Task: estimate the r2SCAN meta-GGA result for Pd7AgSb2 (palladium silver antimonide) (space group I4/mmm, tetragonal).
Answer: 4d-projected local density of states at the Fermi level per eV per palladium atom 0.23, 4d-projected local density of states at the Fermi level per eV per silver atom 0.10, 5s-projected local density of states at the Fermi level per eV per antimony atom 0.062 and 5p-projected local density of states at the Fermi level per eV per antimony atom 0.43

Task: estimate the r2SCAN meta-GGA result for YNi2Zn9 (space group I41/amd).
Answer: 4d-projected local density of states at the Fermi level per eV per yttrium atom 1.23, 3d-projected local density of states at the Fermi level per eV per nickel atom 0.88 and 3d-projected local density of states at the Fermi level per eV per zinc atom 0.012

Task: estimate the r2SCAN meta-GGA result for Ba2RhN2 (space group I4/mmm).
Answer: 5d-projected local density of states at the Fermi level per eV per barium atom 0.29, 4d-projected local density of states at the Fermi level per eV per rhodium atom 1.30 and 2p-projected local density of states at the Fermi level per eV per nitrogen atom 0.69

Q: What does r2SCAN meta-GGA give for Ta11O2 (tantalum oxide) (space group P1, triclinic)?
A: The 5d-projected local density of states at the Fermi level per eV per tantalum atom is 0.63 and the 2p-projected local density of states at the Fermi level per eV per oxygen atom is 0.064.

Task: estimate the r2SCAN meta-GGA result for YRh3H6 (yttrium rhodium hydride) (space group R32, rhombohedral).
Answer: 4d-projected local density of states at the Fermi level per eV per yttrium atom 0.34, 4d-projected local density of states at the Fermi level per eV per rhodium atom 0.58 and 1s-projected local density of states at the Fermi level per eV per hydrogen atom 0.047

Task: estimate the r2SCAN+U result for AsNiO6Sr2 (space group Fm-3m, cubic).
Answer: 4d-projected local density of states at the Fermi level per eV per strontium atom 0.082, 3d-projected local density of states at the Fermi level per eV per nickel atom 1.04, 4s-projected local density of states at the Fermi level per eV per arsenic atom 0.00, 4p-projected local density of states at the Fermi level per eV per arsenic atom 0.007 and 2p-projected local density of states at the Fermi level per eV per oxygen atom 0.97

Q: What does r2SCAN meta-GGA give for intermetallic Ba2CuAl7 (space group P-4m2, tetragonal)?
A: The 5d-projected local density of states at the Fermi level per eV per barium atom is 0.40, the 3d-projected local density of states at the Fermi level per eV per copper atom is 0.11 and the 3p-projected local density of states at the Fermi level per eV per aluminum atom is 0.29.

Q: What does r2SCAN meta-GGA give for intermetallic Ti6IrSn2 (space group P-62m, hexagonal)?
A: The 3d-projected local density of states at the Fermi level per eV per titanium atom is 0.59, the 5d-projected local density of states at the Fermi level per eV per iridium atom is 0.26, the 5s-projected local density of states at the Fermi level per eV per tin atom is 0.007 and the 5p-projected local density of states at the Fermi level per eV per tin atom is 0.11.

Q: What does r2SCAN meta-GGA give for γ′-Co3Ta?
A: The 5d-projected local density of states at the Fermi level per eV per tantalum atom is 0.11 and the 3d-projected local density of states at the Fermi level per eV per cobalt atom is 0.79.

Q: What does r2SCAN meta-GGA give for BaCa4Si3 (barium calcium silicide) (space group P4/mmm, tetragonal)?
A: The 5d-projected local density of states at the Fermi level per eV per barium atom is 0.28, the 3d-projected local density of states at the Fermi level per eV per calcium atom is 0.39 and the 3p-projected local density of states at the Fermi level per eV per silicon atom is 0.47.

Q: What does r2SCAN meta-GGA give for Ba2PdInO6 (barium palladium indium oxide) (space group Fm-3m, cubic)?
A: The 5d-projected local density of states at the Fermi level per eV per barium atom is 0.090, the 4d-projected local density of states at the Fermi level per eV per palladium atom is 1.45, the 5s-projected local density of states at the Fermi level per eV per indium atom is 0.001, the 5p-projected local density of states at the Fermi level per eV per indium atom is 0.028 and the 2p-projected local density of states at the Fermi level per eV per oxygen atom is 0.70.

Q: What does r2SCAN meta-GGA give for Ni2Rh2Zn (space group C2/m)?
A: The 3d-projected local density of states at the Fermi level per eV per nickel atom is 0.80, the 4d-projected local density of states at the Fermi level per eV per rhodium atom is 1.05 and the 3d-projected local density of states at the Fermi level per eV per zinc atom is 0.023.